DFT results

NiSiTe (space group Pca2$_{1}$)
functional: DFT (r2SCAN)
convex hull distance ΔE$_{hull}$: 220 meV per atom
E$_{coh}$ per atom: 3.97 eV atom⁻¹
density of states at the Fermi level: 0.12 per eV per atom
band value of the electronic specific heat coefficient: 0.87 mJ/(mol K²)
calculated density: 6.72 g/cm³
formation enthalpy with spin-orbit coupling: -0.097 eV atom⁻¹

tetragonal TbRh2Ge2 (space group No. 139)
functional: DFT (r2SCAN)
convex hull distance ΔE$_{hull}$: 0.0 meV per atom
density of states at the Fermi level: 0.49 per eV per atom
band value of the electronic specific heat coefficient: 5.75 mJ/(mol K²)
calculated density: 9.73 g/cm³

VNiGe (space group P21/m)
functional: DFT (r2SCAN)
convex hull distance ΔE$_{hull}$: 16 meV per atom
E$_{coh}$ per atom: 4.78 eV atom⁻¹
density of states at the Fermi level: 0.59 per eV per atom
band value of the electronic specific heat coefficient: 4.17 mJ/(mol K²)
calculated density: 7.68 g/cm³

cinnabar (HgS) (space group P3$_{2}$21)
functional: PET-OMAD-S (machine-learned potential)
298.15 K entropy: 86.32 J/(mol K)
experimental value: standard entropy 82.4 J/(mol K) (cinnabar (red), 298.15 K)

melt-quenched amorphous Hf$_{0.75}$Nb$_{0.25}$O$_{2.12}$
functional: r2SCAN+rVV10
remark: a learned potential made the glass
lattice vibrational entropy at 300 K: 2.37 k_B per atom
zero point energy E$_{ZP}$: 69.5 meV per atom

Co$_{5}$Pt (space group Cmmm)
functional: DFT (r2SCAN)
convex hull distance ΔE$_{hull}$: 37 meV per atom
E$_{coh}$ per atom: 4.93 eV atom⁻¹
density of states at the Fermi level: 0.68 per eV per atom
band value of the electronic specific heat coefficient: 9.60 mJ/(mol K²)
calculated density: 11.54 g/cm³
formation enthalpy with spin-orbit coupling: -0.040 eV atom⁻¹

Co$_{6}$PdNi (space group Pmm2)
functional: PBEsol+DMFT
Sommerfeld parameter γ: 132.40 mJ/(mol K²)

orthorhombic Sr4CoTaO8 (space group No. 65)
functional: r2SCAN+U
phonon entropy S$_{ph}$(50 K): 20 J/(mol K)
phonon entropy S$_{ph}$(100 K): 80 J/(mol K)
phonon entropy S$_{ph}$(200 K): 207 J/(mol K)
phonon entropy S$_{ph}$(298 K): 311 J/(mol K)
phonon entropy S$_{ph}$(600 K): 526 J/(mol K)
phonon entropy S$_{ph}$(1000 K): 699 J/(mol K)

Lu2Mn12P7 (space group P-6)
functional: DFT (r2SCAN)
convex hull distance ΔE$_{hull}$: 3 meV per atom
E$_{coh}$ per atom: 4.14 eV atom⁻¹
density of states at the Fermi level: 0.55 per eV per atom
band value of the electronic specific heat coefficient: 27.5 mJ/(mol K²)
calculated density: 7.05 g/cm³

Sc2InN2 (space group Pmmn)
functional: PET-MAD, harmonic, on a structure that the potential relaxed and DFT didn't
edge ratio ν$_{high}$/ν$_{low}$ of the lowest-lying vibrational band gap predicted by an ML potential (1 for a gapless spectrum): 1
zero-point vibrational energy (ZPVE) from a machine-learning interatomic potential: 58.5 meV per atom
vibrational entropy at 298 K by a learned potential: 119.0 J/(mol K)

Hf$_{2}$MoO$_{6}$ (space group P$\bar{1}$)
functional: r2SCAN+U
phonon entropy S$_{ph}$(50 K): 8.1 J/(mol K)
phonon entropy S$_{ph}$(100 K): 35.1 J/(mol K)
phonon entropy S$_{ph}$(200 K): 99.9 J/(mol K)
phonon entropy S$_{ph}$(298 K): 160.2 J/(mol K)
phonon entropy S$_{ph}$(600 K): 293.4 J/(mol K)
phonon entropy S$_{ph}$(1000 K): 402.3 J/(mol K)

Co$_{2}$Si (space group P$\bar{6}$2m)
functional: PBEsol+DMFT
Sommerfeld parameter γ: 20.049 mJ/(mol K²)